DFT results

## CoZnCa₃O₆ (space group C2/c)
r2SCAN+U results
Néel point: 2.5 K
mean-field estimate of the ordering temperature: 3.8 K
paramagnetic Curie temperature θ_p: -1.6 K
spin-wave bandwidth: 2.6 meV
spin-wave velocity v_sw (maximum): 1.2 km/s
magnon velocity (minimum): 0.47 km/s